Calculated properties

formula & symmetry & case & functional & median free path (heat carriers) [nm] & median speed (heat carriers) [km/s] & median lifetime (heat carriers) [ps] \\
\hline
orthorhombic Fr2Ag2ZrSe4 & #21 & at 300 K & r²SCAN+rVV10 & 14 & 1.3 & 11 \\
cubic Ba2PdZrO6 & #225 & at 600 K & r2SCAN & 20 & 3.2 & 4.9 \\
orthorhombic Sr2SnS4 & #40 & at 300 K & r²SCAN+rVV10 & 8.0 & 1.9 & 4.0 \\
cubic Hf3SiO8 & #215 & at 600 K & r2SCAN & 7.1 & 2.9 & 2.5 \\
monoclinic Ba2Mn2As2O & #12 & at 300 K & r2SCAN & 31 & 2.2 & 13 \\
tetragonal WMo2O6 & #136 & at 600 K & r²SCAN+U & 49 & 3.0 & 14 \\
orthorhombic AuGeS & #31 & at 300 K & r2SCAN & 19 & 1.6 & 11 \\
monoclinic SmCuS2 & #14 & at 300 K & r2SCAN & 38 & 2.5 & 14 \\